Calculated properties

Bi1 Cs1 In1 K1 (R3m, rhombohedral), at p = 2 GPa by LAK => effective mass of electrons 0.46 m0
Zr2TiS2Se4 (P3m1) by rVV10 => mean atomic volume 24 Å³ per atom
La4Ni3Ir (Pmm2) by DFT (r2SCAN) => D(E_F) with spin-orbit interaction 0.72 per eV per atom, cohesive energy with SOC 4.84 eV per atom
Ce1 Np1 O6 Rb2 (Fm3̄m, cubic) by DFT (r2SCAN) => formation energy -3.0 eV per atom
Hf2 N2 S1 (Immm, orthorhombic), Nᵢ center by r2SCAN with HSE06 band edges => emission FWHM at 300 K for electron capture in charge state 0 0.48 eV
fcc Pb(110) grown on rock-salt NiO(100) by r2SCAN+rVV10 => shortest film–substrate distance 2.69 Å, interface dipole -0.145 eV
Li5 P1 Se1 (P4/mmm, tetragonal) by HSE12 (remark: doubtful) => harmonic average of the effective mass of holes over crystal directions 0.437 m0
Au1 Ga2 Pd6 (Fmmm, orthorhombic) by DFT (r2SCAN) => formation energy -0.4 eV per atom
La1 Mg6 Sn2 (P4/mmm, tetragonal) by DFT (r2SCAN) => average Bader volume of La 26.5 Å³, average Bader volume of Mg 17.8 Å³, average Bader volume of Sn 45.5 Å³
ZrZnGe2 (P4/nmm) by DFT (r2SCAN) => reflectance (λ = 450 nm) 51 %, reflectance (λ = 550 nm) 53 %, reflectance (λ = 633 nm) 56 %, reflectance (λ = 650 nm) 57 %
Bi2 Ca3 Te6 (R3̄m, rhombohedral) by r2SCAN + spin-orbit coupling => bandgap (r2SCAN, SOC included) 0.15 eV
α-NaAlH₄, T/K = 300 by DFT (r2SCAN) => wavenumber below which vibrational modes carry 50% of the heat current 96 cm⁻¹, wavenumber below which vibrational modes carry 90% of the heat current 405 cm⁻¹
D019 WCo₃ (101̄0) by DFT (r2SCAN) => E_surf 2.7 J m⁻²
powellite (CaMoO₄), La_{Ca} center by hybrid DFT (HSE06) (remark: further charges may be stable) => E(0/+) - E_VBM 4.39 eV, E_CBM - E(0/+) 0.67 eV
cubic Si(100) on top of orthorhombic MgTi₂O₅(001) by r2SCAN+rVV10 with HSE06 band edges => VBO (Si relative to MgTi₂O₅) 3.30 eV, CBO (Si relative to MgTi₂O₅) -0.0352 eV
Ca3Pd2Zn2P4 (P-3m1) by DFT (r2SCAN) => interband imaginary permittivity ε″ at 3 eV 9.4, interband imaginary permittivity ε″ at 5 eV 8.0
Cu1 Ga1 Se1 Te1 (Cc, monoclinic) by r2SCAN + spin-orbit coupling (remark: The undoped crystal's own electrons and holes change the coefficient by 10 μV/K or more up to 10¹⁹ per cm³ at 900 K, and the second set's often at heavier doping and lower temperature too. Those values hang on the gap, and on giving electrons and holes the same relaxation time. r2SCAN usually makes a gap too narrow. HSE06 gives these bands a gap of 1.26 eV) => undoped Seebeck coefficient at 300 K -728 μV K⁻¹, undoped Seebeck coefficient at 600 K -376 μV K⁻¹, undoped Seebeck coefficient at 900 K -254 μV K⁻¹
Ga4 N2 P1 Sb1 (I4̄, tetragonal) by DFT (r2SCAN) => formation energy -0.2 eV per atom
Sc4GeTeSe2 (P2/m) by DFT (r2SCAN) => D(E_F) with spin-orbit interaction 0.40 per eV per atom
Ag1 Sc1 Se2 (101̄3) (P3̄m1, trigonal) by r2SCAN+rVV10 (remark: perhaps lowered by a distortion) => E_surf 0.7 J m⁻²
Al2 Fe1 Ir2 Zn1 Zr3 (Amm2, orthorhombic) by DFT (r2SCAN) => Zr 4d orbital occupancy per atom 3.1, band center ε_4d − E_F of occupied Zr states -2.57 eV, Fe 3d orbital occupancy per atom 6.9, band center ε_3d − E_F of occupied Fe states -2.21 eV, Ir 5d orbital occupancy per atom 8.0, band center ε_5d − E_F of occupied Ir states -3.16 eV
In1 N1 Ti2 (P6₃/mmc, hexagonal), Sn_{In} center, 1 out of 8 by DFT (r2SCAN) => electronic DOS in a window of about ±0.4 eV centered on the Fermi energy 0.516 states/eV per atom
Ge4 La2 Ni1 Pd3 (P4̄m2, tetragonal) by DFT (r2SCAN) => formation energy -0.8 eV per atom
Cd3TeS2 (Fdd2), Tb on Cd's site, site 16b at 0.0 0.24 0 by r2SCAN+rVV10 with HSE06 band edges (remark: 4f levels left out) => E(0/+) - E_VBM 1.65 eV, E_CBM - E(0/+) 0.02 eV
BaAg2SnSeS3 (P1) by hybrid DFT (HSE06) => calculated min. direct gap 1.69 eV, calculated band-gap energy (incl. SOC) 1.20 eV, calculated lowest direct energy gap with spin–orbit effects 1.69 eV
Sb1 Se3 Sn1 (P2₁/m, monoclinic) by r2SCAN+rVV10 => average on-site IFC (Sn) 83 N/m, average on-site IFC (Sb) 81 N/m, average on-site IFC (Se) 66 N/m
Im-3m Mo(100) on Pmc21 AlGaN2(010) [wurtzite (10-10)] by r2SCAN+rVV10 => shortest film–substrate distance 2.12 Å, interface dipole -0.0877 eV
LaIrSn2 (Cmcm) by DFT (r2SCAN) => bare intraband plasma frequency ħω_p 3.64 eV, minimum Drude plasma frequency over polarization directions 3.52 eV, lowest-energy plasmon 14.12 eV, solar absorptance at zero transmittance 49 %, visible light transmittance of a 10 nm film 27 %, hyperbolic bandwidth 0.00 eV
KMgP (P4/nmm), at 600 K by DFT (r2SCAN) => a-axis phonon thermal conductivity κ_ph 2.8 W/m-K, lattice thermal conductivity along the b axis 2.8 W/m-K, c-axis phonon thermal conductivity k_ph 1.1 W/m-K
Ca1 O8 Ti4 (C2/m, monoclinic) by r2SCAN+U => C46 -0.8 GPa
Cd3Se2S (Cc), (010) surface, ending in Cd2SeS over Cd2Se2 by r2SCAN+rVV10 => E_surf 0.5 J m⁻²
V2NiPtSi2 (Pmn21), double counting: fixed, bands: pbesol, kelvin: 600 by PBEsol+DMFT at 600 K with a fixed double counting, paramagnetic => gap in the paramagnetic DMFT spectral function 0.0 eV, DMFT mass enhancement 1/Z 1.87, electronic specific heat coefficient γ per formula unit from dynamical mean-field theory 26.7 mJ/(mol K²), max. long-lived local moment m_z (DMFT, PM phase) 0.92 μB, largest DMFT instantaneous on-site magnetic moment (z component) 2.13 μB